Calculated properties

[HSE06] thallium tantalum oxide (Tl3TaO4) (#44): calculated smallest valence-to-conduction band separation at the same k-point = 3.85 eV, calculated E_gap with SO coupling = 3.21 eV
[r²SCAN] V-Ru-Pd compound V4Ru5Pd (#123): plasma frequency ωp = 3.77 eV, rms Fermi velocity ⟨v_F²⟩^(1/2) = 3.13 ×10⁵ m/s, product of resistivity and mean free path = 12.0 ×10⁻¹⁶ Ω m², lowest plasma frequency ωp = 2.07 eV, maximum plasma energy ħω_p = 4.38 eV, ρλ along the most favorable axis = 8.87 ×10⁻¹⁶ Ω m²
[r2SCAN+U] rubidium sodium cobalt fluoride (Rb2NaCoF6) (#71), (110) face, top layer half a layer of Rb, then F: isotropic part of the surface stress tensor (positive for tension) = 0.4 N/m
[HSE06] Mo-Pd compound MoPd3 (#194): stiffness matrix element C33 = 394.9 GPa, stiffness matrix element C44 = 68.46 GPa, νH = 0.336, polycrystalline longitudinal sound velocity = 5.399 km s⁻¹, transverse wave speed cT in a polycrystalline solid = 2.682 km s⁻¹, Debye characteristic temperature from elastic data = 365.8 K
[r2SCAN with HSE06 band edges] K3B6O10Br (R3m), interstitial B: no. of unpaired e⁻ (charge +3) = 0.00, no. of unpaired e⁻ (charge +1) = 0.00, no. of unpaired e⁻ (charge 0) = 1, no. of unpaired e⁻ (charge -1) = 0.00, no. of unpaired e⁻ (charge -2) = 1
[r2SCAN+rVV10] CaY7Si8Te24 (P312): E_form = -0.87 eV per atom
[HSE06] Fe0.5Ni0.5CO3 (#167), random alloy: calculated band gap = 3.39 eV
[r2SCAN+rVV10] Bi(0001) on ZrO2(110) (polar orthorhombic hafnia structure): interface spacing = 2.35 Å
[r2SCAN+rVV10] zirconium iodide (ZrI2) (#31): electron effective mass along the a axis = 0.44 m0, electron effective mass along b = 2.0 m0
[r2SCAN+rVV10] C22H34Cu2I2O4S4 (#12): Vzz(Cu) = -2.29 ×10²¹ V/m², asymmetry parameter of the electric field gradient at Cu = 0.89, Cu quadrupolar coupling constant CQ (absolute value) = 12.2 MHz, highest NQR transition frequency for Cu = 6.85 MHz, Vzz(O) = -19.0 ×10²¹ V/m², asymmetry parameter of the electric field gradient at O = 0.90
[HSE06] Pt3Cd2Cu (P-3m1): E_form = -0.23 eV per atom
[r2SCAN with HSE06 band edges] sodium cadmium arsenide (NaCdAs) (#62), C_As, at the chemical potential limit most favorable to the defect: formation energy E_f of the defect with charge 0 for a Fermi level at the top of the valence band = 3.73 eV, formation energy E_f of the defect with charge -1 for a Fermi level at the top of the valence band = 3.78 eV